Simulation summary

r2SCAN gives LaTaIr (P4/nmm, no. 129) a ρλ along the worst axis of 15.7 ×10⁻¹⁶ Ω m². r2SCAN gives GdIrSi3 (I4mm) a ρλ along the worst axis of 24.2 ×10⁻¹⁶ Ω m². r2SCAN gives Cr2RhPt (I-4m2, no. 119) a ρλ along the worst axis of 21.2 ×10⁻¹⁶ Ω m². r2SCAN gives Zr3RuGa3Ge2 (P-62m, no. 189) a ρλ along the worst axis of 25.9 ×10⁻¹⁶ Ω m². r2SCAN gives Mg8RhGe2 (C2/m, no. 12) a ρλ along the worst axis of 56.1 ×10⁻¹⁶ Ω m². r2SCAN gives ScPd4Au4 (I4/mmm, no. 139) a ρλ along the worst axis of 15.9 ×10⁻¹⁶ Ω m². r2SCAN predicts that Y4AuPSe2 (P2/m) has a ρλ along the worst axis of 32.4 ×10⁻¹⁶ Ω m². r2SCAN gives CrRh3Zn2 (Cmmm, no. 65) a ρλ along the worst axis of 23.3 ×10⁻¹⁶ Ω m². r2SCAN predicts that La2Rh3IrSn4 (P-4m2, no. 115) has a ρλ along the worst axis of 34.6 ×10⁻¹⁶ Ω m². r2SCAN predicts that MgHfTi (P4/nmm, no. 129) has a ρλ along the worst axis of 75.1 ×10⁻¹⁶ Ω m². r2SCAN predicts that Ba2PdAuAl4 (Amm2) has a ρλ along the worst axis of 28.6 ×10⁻¹⁶ Ω m². r2SCAN gives Ni4Cu9Al11 (Cmmm) a ρλ along the worst axis of 22.8 ×10⁻¹⁶ Ω m². r2SCAN predicts that Pd6Ag5Ga (Immm) has a ρλ along the worst axis of 16.9 ×10⁻¹⁶ Ω m². r2SCAN predicts that Ti8Co2Bi (C2/m, no. 12) has a ρλ along the worst axis of 32.8 ×10⁻¹⁶ Ω m². r2SCAN gives SrScPt2Ga (I-4m2, no. 119) a ρλ along the worst axis of 20.0 ×10⁻¹⁶ Ω m². r2SCAN gives Y3Ni4In7 (C2/m) a ρλ along the worst axis of 36.2 ×10⁻¹⁶ Ω m².